Simulation summary

Compound	Symmetry	Case	Theory	Remark	Highest phonon wavenumber at q = 0 (without LO–TO splitting) [cm-1]
orthorhombic Cd3(BO3)2	Pnnm, No. 58	-	DFT-r2SCAN	without LO-TO splitting	1252
monoclinic SnH4	C2/c, No. 15	under an applied pressure of 1 GPa	HSE06+D3	without LO-TO splitting	1966
CrPt9Cu2	P4/mmm	-	MACE-MPA-0 (machine-learned potential)	without LO-TO splitting	203
rhombohedral Sc2SeP	R3m, No. 160	-	DFT-PBEsol	without LO-TO splitting	356
cubic WO3	Pm-3m, No. 221	under +2.25% shear between [001] and [110]	CHGNet 0.3.0 (machine-learned potential)	without LO-TO splitting	507
MoFe2B4	Immm	-	DFT-r2SCAN	without LO-TO splitting	825
MnAuZn2	I-4m2	-	DFT-PBEsol	without LO-TO splitting	217
cubic LiCaIrH6	F-43m, No. 216	-	N12	without LO-TO splitting	2104